Computed values

Formula	Functional	Remark	Result
MgAu(111) with a praseodymium dihydride (111) overlayer	r²SCAN+rVV10	-	ideal work of separation (W$_{sep}$) 1.58 J/m2; shortest interatomic distance across the interface 2.14 Å; work function difference (PrH$_2$ minus MgAu) -1.55 eV
copper gallium sulfide (110) with a copper aluminum diselenide (110) overlayer	r²SCAN+rVV10	-	ideal work of separation (W$_{sep}$) 1.31 J/m2; shortest interatomic distance across the interface 2.23 Å; interface dipole Δ -0.0248 eV
Fm-3m LiI(110) on Aea2 Si2CN4(100)	r²SCAN+rVV10	-	ideal work of separation (W$_{sep}$) 0.491 J/m2; shortest interatomic distance across the interface 1.98 Å; interface dipole Δ -0.213 eV
cubic strontium zirconate (100) with a strontium sulfide (100) overlayer	r²SCAN+rVV10	-	ideal work of separation (W$_{sep}$) 1.67 J/m2; shortest interatomic distance across the interface 2.62 Å; interface dipole Δ 0.857 eV
P-1 Mg2V2O7(001) on C2/m Lu2Si2O7(110)	r²SCAN+rVV10	-	ideal work of separation (W$_{sep}$) 2.26 J/m2; shortest interatomic distance across the interface 2.08 Å; interface dipole Δ 0.12 eV
lead selenide (111) with a ZrNi$_3$(10-10) overlayer, coincidence cell 2	r²SCAN+rVV10	this method failed a lab check: work of separation	ideal work of separation (W$_{sep}$) 2.18 J/m2
LaPb$_3$(100) with a β-W(100) overlayer	r²SCAN+rVV10	-	ideal work of separation (W$_{sep}$) 3.13 J/m2; shortest interatomic distance across the interface 2.93 Å; work function difference (W minus LaPb$_3$) 1.86 eV
Sb$_2$Te(0001) with a PrCd(110) overlayer	r²SCAN+rVV10	-	ideal work of separation (W$_{sep}$) 1.49 J/m2; shortest interatomic distance across the interface 2.73 Å; work function difference (PrCd minus Sb$_2$Te) -1.00 eV
tetragonal hafnium oxide (100) with an indium arsenide (110) overlayer	r²SCAN+rVV10	-	ideal work of separation (W$_{sep}$) 0.77 J/m2; shortest interatomic distance across the interface 2.18 Å; interface dipole Δ 0.96 eV
potassium azide (100) with a Zr$_2$Ni(211) overlayer	r²SCAN+rVV10	this method failed a lab check: work of separation	ideal work of separation (W$_{sep}$) 1.28 J/m2
sodium(110)/boron nitride (0001) (layered boron nitride type)	r²SCAN+rVV10	this method failed its lab check	separation work 0.16 J/m2; work of adhesion (limited to the metal's work of cohesion) 0.16 J/m2; contact angle 112 °
InGaSb$_2$(100) [zincblende (110)] with a palladium silicide (10-10) overlayer	r²SCAN+rVV10	this method failed a lab check: work of separation	ideal work of separation (W$_{sep}$) 1.55 J/m2
Pm-3m NdB6(111) on Pm-3m PaIr3(111)	r²SCAN+rVV10	-	ideal work of separation (W$_{sep}$) 4.93 J/m2; shortest interatomic distance across the interface 2.24 Å; work function difference (NdB$_6$ minus PaIr$_3$) -0.23 eV
Pd$_4$Se(100) with a CuAl(10-1) overlayer	r²SCAN+rVV10	-	ideal work of separation (W$_{sep}$) 4.29 J/m2; shortest interatomic distance across the interface 2.33 Å; work function difference (CuAl minus Pd$_4$Se) -0.54 eV
Cu$_2$ZnSiTe$_4$(001) with a barium antimonate (11-20) overlayer	r²SCAN+rVV10	-	ideal work of separation (W$_{sep}$) 0.52 J/m2; shortest interatomic distance across the interface 1.92 Å; interface dipole Δ -0.04 eV
K$_2$HgO$_2$(001) with a beryllium telluride (100) overlayer, coincidence cell 2	r²SCAN+rVV10	-	ideal work of separation (W$_{sep}$) 1.16 J/m2; shortest interatomic distance across the interface 1.52 Å; interface dipole Δ 4.96 eV
rubidium chloride (110) with a lead zirconate (100) overlayer	r²SCAN+rVV10	-	ideal work of separation (W$_{sep}$) 0.50 J/m2; shortest interatomic distance across the interface 2.67 Å; interface dipole Δ -0.12 eV
lanthanum monotelluride (100) with a titanium(10-10) overlayer	r²SCAN+rVV10	-	ideal work of separation (W$_{sep}$) 2.26 J/m2; shortest interatomic distance across the interface 2.75 Å; work function difference (Ti minus LaTe) 1.18 eV
I-42d CuBSe2(103) on I-42m Cu2ZnGeS4(103)	r²SCAN+rVV10	-	ideal work of separation (W$_{sep}$) 1.32 J/m2; shortest interatomic distance across the interface 1.91 Å; interface dipole Δ 0.80 eV
calcium telluride (100) with a ScAlN$_2$(010) [wurtzite (10-10)] overlayer	r²SCAN+rVV10	-	ideal work of separation (W$_{sep}$) 0.892 J/m2; shortest interatomic distance across the interface 2.43 Å; interface dipole Δ -1.23 eV
copper(111) with a titanium monoboride (101) overlayer, coincidence cell 2	r²SCAN+rVV10	-	ideal work of separation (W$_{sep}$) 3.61 J/m2; shortest interatomic distance across the interface 2.07 Å; work function difference (TiB minus Cu) -1.61 eV
LiZn(111) with a NdGa$_2$(0001) overlayer	r²SCAN+rVV10	-	ideal work of separation (W$_{sep}$) 2.12 J/m2; shortest interatomic distance across the interface 2.69 Å; work function difference (NdGa$_2$ minus LiZn) 1.25 eV
TlAgTe(001) with a gold(111) overlayer	r²SCAN+rVV10	this method failed a lab check: work of separation	ideal work of separation (W$_{sep}$) 1.14 J/m2
barium hydride chloride (001) with a copper gallium oxide (01-12) overlayer	r²SCAN+rVV10	-	ideal work of separation (W$_{sep}$) 0.489 J/m2; shortest interatomic distance across the interface 2.48 Å; interface dipole Δ 0.212 eV
Fm-3m Au(111) on C2/c Bi2Ti4O11(20-1), fit 2	r²SCAN+rVV10	this method failed a lab check: work of separation	ideal work of separation (W$_{sep}$) 0.541 J/m2
P4/mmm SrNb4O6(001) on R-3m KNdTe2(10-14)	r²SCAN+rVV10	this method failed a lab check: work of separation	ideal work of separation (W$_{sep}$) 0.748 J/m2
rhombohedral lanthanum aluminate (10-14) with a tantalum monoboride (111) overlayer	r²SCAN+rVV10	this method failed a lab check: work of separation	ideal work of separation (W$_{sep}$) 2.33 J/m2
ruthenium ditelluride (100) with a sodium iodide (100) overlayer	r²SCAN+rVV10	-	ideal work of separation (W$_{sep}$) 0.418 J/m2; shortest interatomic distance across the interface 3.04 Å; interface dipole Δ -0.917 eV
P-3m1 ZrTe2(0001) on P63/mmc K3As(10-10)	r²SCAN+rVV10	this method failed a lab check: work of separation	ideal work of separation (W$_{sep}$) 0.549 J/m2
magnesium niobate (010) with a Si$_2$CN$_4$(100) overlayer	r²SCAN+rVV10	-	ideal work of separation (W$_{sep}$) 1.79 J/m2; shortest interatomic distance across the interface 1.64 Å; interface dipole Δ 0.586 eV
Ag(111) on SnO2(101) (rutile structure)	r²SCAN+rVV10	this method failed a lab check: a work of adhesion's change between two substrates	separation work 1.27 J/m2; work of adhesion (limited to the metal's work of cohesion) 1.27 J/m2; contact angle 89 °
copper gallium telluride (110) with an iron(110) overlayer	r²SCAN+rVV10	this method failed a lab check: work of separation	ideal work of separation (W$_{sep}$) 2.08 J/m2